crystal  symmetry  theory  remark  result
GaPSe<sub>2</sub>S<sub>2</sub>  C2, monoclinic  r2SCAN+rVV10  -  energy above hull 2 meV/atom; cohesive energy 3.45 eV/atom; density 3.73 g/cm³
TbNaSiS<sub>4</sub>  P2<sub>1</sub>/m, monoclinic  DFT (r2SCAN)  4f levels left out  energy above hull 0.0 meV/atom; density 3.55 g/cm³
BeRb<sub>2</sub>Cs<sub>2</sub>Sb<sub>2</sub>  R-3m, rhombohedral  r2SCAN+rVV10  -  energy above hull 9 meV/atom; cohesive energy 2.31 eV/atom; density 3.49 g/cm³; formation energy with spin-orbit coupling -0.495 eV/atom
Cs<sub>2</sub>TeBr<sub>4</sub>Cl<sub>2</sub>  I4/mmm, tetragonal  r2SCAN+rVV10  -  energy above hull 4 meV/atom; cohesive energy 2.77 eV/atom; density 4.23 g/cm³; formation energy with spin-orbit coupling -1.363 eV/atom
RuCa<sub>2</sub>P<sub>4</sub>  P2<sub>1</sub>/c, monoclinic  DFT (r2SCAN)  -  energy above hull 67 meV/atom; cohesive energy 4.39 eV/atom; density 3.75 g/cm³
Cd<sub>3</sub>PtO<sub>8</sub>B<sub>2</sub>  C2/m, monoclinic  DFT (r2SCAN)  -  energy above hull 0.0 meV/atom; cohesive energy 4.80 eV/atom; density 6.95 g/cm³; formation energy with spin-orbit coupling -1.666 eV/atom
NpMgBa<sub>2</sub>S<sub>5</sub>  Cmc2<sub>1</sub>, orthorhombic  r2SCAN+rVV10  -  energy above hull 18 meV/atom; cohesive energy 5.06 eV/atom; density 4.87 g/cm³; formation energy with spin-orbit coupling -2.103 eV/atom
CoZnLi<sub>2</sub>F<sub>6</sub>  R3, rhombohedral  r2SCAN+U  -  energy above hull 13 meV/atom; density 4.08 g/cm³
Rb2HgPdF6  Fm-3m  DFT (r2SCAN)  -  energy above hull 18 meV/atom; cohesive energy 3.27 eV/atom; density 5.68 g/cm³; formation energy with spin-orbit coupling -2.135 eV/atom
C<sub>14</sub>H<sub>18</sub>N<sub>12</sub>NiO<sub>8</sub>  P-1, triclinic  r2SCAN+rVV10  -  energy above hull 232 meV/atom; cohesive energy 4.76 eV/atom; density 1.78 g/cm³
PaK<sub>2</sub>Se<sub>3</sub>  C2/m, monoclinic  r2SCAN+rVV10  -  energy above hull 0.0 meV/atom; cohesive energy 4.46 eV/atom; density 4.87 g/cm³; formation energy with spin-orbit coupling -1.660 eV/atom
C<sub>12</sub>H<sub>12</sub>CdN<sub>10</sub>O<sub>2</sub>  P2<sub>1</sub>/c, monoclinic  r2SCAN+rVV10  -  energy above hull 224 meV/atom; cohesive energy 4.84 eV/atom; density 2.07 g/cm³